Computed values

We ran r2SCAN meta-GGA on silver metagermanate in Aem2, No. 39 and found that its unit cell volume is 362.4 Å³ and its number of formula units Z is 4.

When In2PSb in P4/mmm, No. 123 is calculated with WC, the unit cell volume is 96.46 Å³ and the number of formula units Z is 1.

We ran r²SCAN+U on Sr2CoO4 (strontium cobalt oxide) in I4/mmm, No. 139 and found that its unit cell volume is 184.0 Å³, its number of formula units Z is 2 and its volume per atom is 13.14 Å³.

When SnSi3 (tin silicide) in Pmmn, No. 59 is calculated with DFT-LDA, the unit cell volume (8 atoms) is 182.8 Å³ and the volume per atom is 22.85 Å³.